{"formula": "monoclinic KBaMnBr5", "sg": "No. 15", "xc": "r²SCAN+U+rVV10", "saturation magnetic polarisation Js [T]": 0.19}
{"formula": "V3MnFe2", "sg": "P4/mmm", "xc": "DFT (r2SCAN)", "saturation magnetic polarisation Js [T]": 0.28, "spin polarization at the Fermi level [%]": 54}
{"formula": "trigonal Ti3Co2Ni", "sg": "No. 164", "xc": "DFT (r2SCAN)", "saturation magnetic polarisation Js [T]": 0.059, "spin polarization at the Fermi level [%]": 21}
{"formula": "monoclinic CaIn(PO4)2", "sg": "No. 12", "xc": "DFT (r2SCAN)", "saturation magnetic polarisation Js [T]": 0.074, "spin polarization at the Fermi level [%]": -100}
{"formula": "Co2NiPtN", "sg": "P4/mmm", "xc": "DFT (r2SCAN)", "saturation magnetic polarisation Js [T]": 0.97, "spin polarization at the Fermi level [%]": -81}
{"formula": "tetragonal Ni15GaGe4", "sg": "No. 123", "xc": "DFT (r2SCAN)", "saturation magnetic polarisation Js [T]": 0.094, "spin polarization at the Fermi level [%]": -69}
{"formula": "orthorhombic Mg2CrN3", "sg": "No. 36", "xc": "DFT (r2SCAN)", "saturation magnetic polarisation Js [T]": 0.17}
{"formula": "LaY3Co8", "sg": "R3m", "xc": "DFT (r2SCAN)", "saturation magnetic polarisation Js [T]": 0.50, "spin polarization at the Fermi level [%]": -61}
{"formula": "orthorhombic Li4CoF6", "sg": "No. 63", "xc": "r²SCAN+U", "saturation magnetic polarisation Js [T]": 0.36}
{"formula": "monoclinic Li2MnScS4", "sg": "No. 10", "xc": "DFT (r2SCAN)", "saturation magnetic polarisation Js [T]": 0.34, "spin polarization at the Fermi level [%]": 100}
{"formula": "LiEu2RhN2", "sg": "Pmmm", "xc": "DFT (r2SCAN)", "saturation magnetic polarisation Js [T]": 1.54, "spin polarization at the Fermi level [%]": 84}
{"formula": "rhombohedral RbIn2PuBr6", "sg": "No. 146", "xc": "r²SCAN+U", "saturation magnetic polarisation Js [T]": 0.14}
{"formula": "orthorhombic MnNi2Pt3", "sg": "No. 65", "xc": "DFT (r2SCAN)", "saturation magnetic polarisation Js [T]": 0.34, "spin polarization at the Fermi level [%]": -47}
{"formula": "PuH2CP2O6", "sg": "C2/m", "xc": "DFT (r2SCAN)", "saturation magnetic polarisation Js [T]": 0.33}
{"formula": "monoclinic Tl2PaBr4Cl2", "sg": "No. 12", "xc": "r²SCAN+rVV10", "saturation magnetic polarisation Js [T]": 0.040}
{"formula": "orthorhombic Na5CoF8", "sg": "No. 65", "xc": "r²SCAN+U", "saturation magnetic polarisation Js [T]": 0.24}